r2SCAN+U gives Li2CrO3 (C2/c) a calculated density of 3.19 g/cm³ and an energy relative to competing phases of 3 meV/atom.